First-principles data

When tetragonal AlLa<sub>2</sub>Si<sub>2</sub> [#127] is calculated with DFT (r2SCAN), the mean Bader basin volume (La) is 23.1 Å³, the mean Bader basin volume (Al) is 20.8 Å³ and the mean Bader basin volume (Si) is 25.8 Å³.
We ran r2SCAN+U on cubic NiCd<sub>6</sub>O<sub>8</sub> [#225] and found that its mean Bader basin volume (Cd) is 14.6 Å³, its mean Bader basin volume (Ni) is 6.9 Å³ and its mean Bader basin volume (O) is 12.5 Å³.
We ran DFT (r2SCAN) on tetragonal Cs<sub>2</sub>U<sub>2</sub>O<sub>16</sub>Se<sub>3</sub> [#113] and found that its mean Bader basin volume (Cs) is 38.8 Å³, its mean Bader basin volume (U) is 14.7 Å³, its mean Bader basin volume (Se) is 8.5 Å³ and its mean Bader basin volume (O) is 17.1 Å³.
We ran r2SCAN+rVV10 on orthorhombic C<sub>10</sub>H<sub>10</sub>Cl<sub>5</sub>FeN<sub>2</sub> [#40] and found that its mean Bader basin volume (N) is 12.9 Å³, its mean Bader basin volume (H) is 4.5 Å³, its mean Bader basin volume (Fe) is 10.4 Å³, its mean Bader basin volume (C) is 10.2 Å³ and its mean Bader basin volume (Cl) is 31.7 Å³.
When tetragonal InCuAg<sub>2</sub>Se<sub>4</sub> [#121] is calculated with DFT (r2SCAN), the mean Bader basin volume (Ag) is 21.5 Å³, the mean Bader basin volume (Cu) is 14.0 Å³, the mean Bader basin volume (In) is 18.8 Å³ and the mean Bader basin volume (Se) is 26.9 Å³.
When monoclinic Zn<sub>11</sub>FeSc [#12] is calculated with DFT (r2SCAN), the mean Bader basin volume (Sc) is 12.6 Å³, the mean Bader basin volume (Fe) is 13.3 Å³ and the mean Bader basin volume (Zn) is 14.9 Å³.
We ran DFT (r2SCAN) on rhombohedral InMg [#166] and found that its mean Bader basin volume (Mg) is 8.6 Å³ and its mean Bader basin volume (In) is 38.0 Å³.
When rhombohedral ZrHf<sub>3</sub>S<sub>8</sub> [#166] is calculated with r2SCAN+rVV10, the mean Bader basin volume (Hf) is 12.0 Å³, the mean Bader basin volume (Zr) is 12.2 Å³ and the mean Bader basin volume (S) is 28.5 Å³.
We ran DFT (r2SCAN) on tetragonal AlNb<sub>2</sub>Zr [#123] and found that its mean Bader basin volume (Zr) is 15.8 Å³, its mean Bader basin volume (Nb) is 20.0 Å³ and its mean Bader basin volume (Al) is 18.7 Å³.
When monoclinic Lu<sub>2</sub>O<sub>2</sub>(SO<sub>4</sub>) (lutetium oxysulfate) [#15] is calculated with DFT (r2SCAN), the mean Bader basin volume (Lu) is 11.9 Å³, the mean Bader basin volume (S) is 3.2 Å³ and the mean Bader basin volume (O) is 12.3 Å³.
We ran DFT (r2SCAN) on rhombohedral Co<sub>3</sub>NiAs<sub>3</sub>S<sub>5</sub> [#146] and found that its mean Bader basin volume (Ni) is 10.6 Å³, its mean Bader basin volume (Co) is 10.2 Å³, its mean Bader basin volume (As) is 16.5 Å³ and its mean Bader basin volume (S) is 16.8 Å³.
When Ni2Rh3Pt4 [C2/m] is calculated with DFT (r2SCAN), the mean Bader basin volume (Ni) is 10.1 Å³, the mean Bader basin volume (Rh) is 13.8 Å³ and the mean Bader basin volume (Pt) is 16.0 Å³.